First-principles data

intermetallic MoGaAl (Fdd2) by HSE => volume 15.0 Å³/atom
barium tin phosphide Ba3Sn2P4 (P21/c) by r2SCAN+rVV10 => gap slope with pressure -17.8 meV/GPa, calculated gap slope with log volume 0.76 eV, calculated least direct gap slope with log volume 0.85 eV, hydrostatic bulk modulus 42.9 GPa
ZnO (R3m) by r²SCAN => energy above hull 0.0 meV/atom, cohesive energy 3.79 eV/atom, density 5.72 g/cm³; vs measured: ZnO (P63mc): cohesive energy 173.8 kcal/mol; ZnO (zincite, P63mc): density 5.61 g/cm³
sodium cerium indium sulfide Na4CeIn3S8 (R-3m) by r²SCAN => states at the Fermi level per eV per atom of its element (Ce 5d) 0.008, states at the Fermi level per eV per atom of its element (Ce 4f) 2.15, states at the Fermi level per eV per atom of its element (In 5s) 0.012, states at the Fermi level per eV per atom of its element (In 5p) 0.001, states at the Fermi level per eV per atom of its element (S 3p) 0.002
LiAcO(TeO3) (P21/m) by r²SCAN => electron density of states mass 9.0 m_e, effective density of conduction states at 300 K 6.8e+20 per cm³, distance to the next conduction band 0.30 eV, hole mass 1.6 m_e, hole density of states mass 7.4 m_e, effective density of valence states at 300 K 5e+20 per cm³
Zr6Si2P (P-62m) by r²SCAN => field gradient Vzz (Si) 2.28 ×10²¹ V/m², field gradient's asymmetry (Si) 0.00, field gradient Vzz (P) -2.24 ×10²¹ V/m², field gradient's asymmetry (P) 0.00
Ta4Se3S5 (Cm), Cm order with 58% unlike pairs by TM (remark: doubtful: it includes the strain energy of another functional's geometry) => formation energy -1.01 eV/atom
intermetallic GaSn2 (C2/m) by r²SCAN => nearest neighbours (Ga–Sn) 2.93 Å
scandium carbide Sc3C (R-3m), (01-12) slab, terminated by Sc over ScC by r²SCAN => moment within spheres of topmost atoms (Sc) 0.18 μB
Mg2GaO2(BO3) (Pbam) by r²SCAN => rms displacement along one axis at 298 K (Mg) 0.068 Å, rms displacement along one axis at 298 K (Ga) 0.061 Å, rms displacement along one axis at 298 K (B) 0.063 Å, rms displacement along one axis at 298 K (O) 0.067 Å
calcium palladium bismuth oxide CaPdBi2O6 (R3) by GGA-PBEsol => formation energy -1.39 eV/atom
cesium iron oxide Cs5FeO4 (P21/c) by r2SCAN+U+rVV10 => energy above hull 0.0 meV/atom, density 5.08 g/cm³
intermetallic CaZn2In (Fm-3m) by r²SCAN => formation energy -0.26 eV/atom
Y2AlSiC (P21/m) by r²SCAN => interband ε2 (0.5 eV) 18, interband ε2 (0.75 eV) 16, interband ε2 (1 eV) 12, interband ε2 (1.25 eV) 11, interband ε2 (1.5 eV) 13, interband ε2 (2 eV) 15
Sc4BS3 (Cmmm) by r²SCAN => resistivity times mean free path along worst axis 24.3 ×10⁻¹⁶ Ω m²
Fe77Ta10Si6B7 metallic glass (at.%) by r²SCAN (remark: a learned potential made the glass) => density 8.732 g/cm³, mean coordination 12.4, mean bond length 2.580 Å, formation energy 0.0528 eV/atom
neodymium manganese gallium sulfide Nd3MnGaS7 (P63) by r²SCAN (remark: 4f levels left out) => energy above hull 0.0 meV/atom, density 4.86 g/cm³, net moment without 4f moments 0.00 μB per formula unit
intermetallic Sr3PtZn2 (Pnma) by r²SCAN => volume 30.6 Å³/atom
RbTlGeS3 (C2/m) by r2SCAN+rVV10 shifted to the HSE06 gap => refractive index at long wavelengths 2.28, electronic permittivity 5.21, refractive index at 589 nm 2.43, birefringence at long wavelengths 0.176, birefringence at 589 nm 0.209, Abbe number 10
sodium hydrogen phosphoramidate (P63) by r²SCAN => mean phonon frequency (Na) 190 cm-1, mean phonon frequency (P) 618 cm-1, mean phonon frequency (O) 484 cm-1, mean phonon frequency (N) 697 cm-1, mean phonon frequency (H) 1748 cm-1
intermetallic DyCu4Al8 (I4/mmm) by r²SCAN => width of hyperbolic range 0.00 eV, mean interband ε2 from 800 to 2500 nm 58
lutetium yttrium oxide Lu7YO12 (I212121), at 300 K by r²SCAN => lattice thermal conductivity (a) 12 W/(m K), lattice thermal conductivity (b) 12 W/(m K), lattice thermal conductivity (c) 12 W/(m K)
ruthenium iridium germanide RuIrGe2 (P4/mmm) by MACE-MPA-0 (machine-learned potential) => lowest optical phonon at the zone centre (negative if imaginary) 48.52 cm⁻¹
intermetallic Cu3Zn2 (R-3m) by r²SCAN => resistivity times mean free path along worst axis 7.95 ×10⁻¹⁶ Ω m²